{"formula": "cubic AgPb intermetallic", "sg": "Pm-3m, No. 221", "xc": "DFT-LDA", "unit cell volume [Å³]": 44.55, "number of atoms in the cell": 2}